Calculated properties

Q: What does r2SCAN give for Ga1 O1 Sc4 Zn1 [Cmcm]?
A: The V_zz(Zn) is 3.19 ×10²¹ V/m², the EFG asymmetry (Zn) is 0.09, the magnitude of the Zn quadrupole coupling constant is 9.41 MHz, the highest Zn NQR frequency is 2.82 MHz, the V_zz(Ga) is -0.88 ×10²¹ V/m² and the EFG asymmetry (Ga) is 0.17.

Task: estimate the r2SCAN result for B2 Fe1 Rh5 Sc2 [P4/mbm].
Answer: V_zz(B) 0.21 ×10²¹ V/m², EFG asymmetry (B) 0.88, magnitude of the B quadrupole coupling constant 0.205 MHz and highest B NQR frequency 0.115 MHz

Task: estimate the r2SCAN result for Ca1 N4 W1 Zn2 [Pmn2₁].
Answer: V_zz(Ca) -3.22 ×10²¹ V/m², EFG asymmetry (Ca) 0.41, magnitude of the Ca quadrupole coupling constant 3.18 MHz, highest Ca NQR frequency 0.669 MHz, V_zz(Zn) 1.86 ×10²¹ V/m² and EFG asymmetry (Zn) 0.22

Q: What does r2SCAN give for Cu1 Ga3 Ge2 Sc3 [P-62m]?
A: The V_zz(Ge) is -9.41 ×10²¹ V/m², the EFG asymmetry (Ge) is 0.00, the magnitude of the Ge quadrupole coupling constant is 44.6 MHz and the highest Ge NQR frequency is 7.43 MHz.

Task: estimate the r2SCAN result for Fe1 Nb1 Ti3 [C2/m].
Answer: V_zz(Nb) 4.39 ×10²¹ V/m², EFG asymmetry (Nb) 0.51, magnitude of the Nb quadrupole coupling constant 33.9 MHz and highest Nb NQR frequency 5.54 MHz

Q: What does r²SCAN+U+rVV10 give for Cl8 Cu2 Ni1 Rb1 [P-3]?
A: The V_zz(Rb) is -0.32 ×10²¹ V/m², the EFG asymmetry (Rb) is 0.00, the magnitude of the Rb quadrupole coupling constant is 1.03 MHz, the highest Rb NQR frequency is 0.515 MHz, the V_zz(Cu) is 20.1 ×10²¹ V/m² and the EFG asymmetry (Cu) is 0.00.

Q: What does r2SCAN give for LiHgPS4 [I-4]?
A: The V_zz(Li) is 0.02 ×10²¹ V/m², the EFG asymmetry (Li) is 0.00, the magnitude of the Li quadrupole coupling constant is 0.020 MHz, the highest Li NQR frequency is 0.010 MHz, the V_zz(P) is 0.31 ×10²¹ V/m² and the EFG asymmetry (P) is 0.00.

Task: estimate the r²SCAN+rVV10 result for Cu1 Pb2 Se5 U1 [Cmc2₁].
Answer: V_zz(Cu) 3.39 ×10²¹ V/m², EFG asymmetry (Cu) 0.97, magnitude of the Cu quadrupole coupling constant 18.0 MHz and highest Cu NQR frequency 10.3 MHz